Crystal	Space group	Method	Unscreened plasma energy of free electrons [eV]	Least unscreened plasma energy over polarisations [eV]	Lowest plasmon [eV]	Plasmonic quality −ε1/ε2 at 633 nm	Sunlight absorbed by an opaque piece [%]	Daylight through a 10 nm film [%]
Mg3Cu4Ge2	P-62m	r²SCAN	5.59	5.07	14.87	0.46	31	23